DFT results

With r2SCAN meta-GGA, we obtain for Mn$_5$Si$_3$B [P6$_3$/mcm] a total magnetic moment of 12.5 μB/formula unit.